Q: What does rigid-ion Morse (force field) give for rhombohedral MgZnO2 [R-3m]?
A: The unit cell volume (hexagonal axes) is 222.9 Å³, the number of formula units Z is 6 and the volume per atom is 9.286 Å³.

Q: What does GFN1-xTB (tight binding) give for tetragonal AgCu7 [P4/mmm]?
A: The volume of the conventional unit cell is 117.1 Å³ and the number of atoms in the cell is 8.

Task: estimate the r2SCAN result for ZnBe3O4 [I-42m].
Answer: volume of the unit cell (16 atoms) 126.7 Å³

Task: estimate the LDA result for delafossite PdCoO2 [R-3m].
Answer: volume of the conventional unit cell (hexagonal axes, 12 atoms) 117.6 Å³

Q: What does r2SCAN give for orthorhombic Sr3Ta2O7 [Cmcm]?
A: The unit cell volume is 668.6 Å³, the number of atoms in the cell is 48 and the volume per atom is 13.93 Å³.

Q: What does r2SCAN+rVV10 give for tetragonal Tl4PbSe3 [I4/mcm]?
A: The unit cell volume is 904.0 Å³ and the number of atoms in the cell is 32.

Task: estimate the r2SCAN+U result for tetragonal Ba2MnRuO6 [I4/mmm].
Answer: unit cell volume (20 atoms) 259.6 Å³

Task: estimate the PBEsol result for monoclinic Mn4CuO8 [C2/m].
Answer: cell volume V (26 atoms) 276.3 Å³

Q: What does PET-OMAD-S (machine-learned potential) give for cubic ZnN [F-43m]?
A: The unit cell volume (Z = 4) is 91.88 Å³.

Q: What does PET-MAD-S 1.6 (machine-learned potential) give for rock salt indium(III) phosphide [Fm-3m]?
A: The unit cell volume (Z = 4) is 165.6 Å³.

Q: What does r2SCAN give for cubic PrPd3O4 [Pm-3n]?
A: The volume of the conventional unit cell (16 atoms) is 204.6 Å³ and the volume per atom is 12.79 Å³.

Q: What does r2SCAN+rVV10 give for orthorhombic CsAgAu2Te2 [Cccm]?
A: The cell volume is 752.2 Å³, the number of atoms in the cell is 24 and the volume per atom is 31.34 Å³.

Q: What does PBE+D3 give for fct iron platinum?
A: The cell volume is 27.06 Å³ and the number of atoms in the cell is 2.

Q: What does r2SCAN give for triclinic CuAgAl2S2Te2 [P1]?
A: The cell volume V is 191.4 Å³, the number of formula units Z is 1 and the volume per atom is 23.92 Å³.

Q: What does r2SCAN give for scheelite holmium orthovanadate?
A: The cell volume (24 atoms) is 278.2 Å³.

Q: What does r2SCAN+rVV10 give for NaSbF6 [R-3]?
A: The cell volume V (hexagonal axes) is 337.0 Å³ and the number of formula units Z is 3.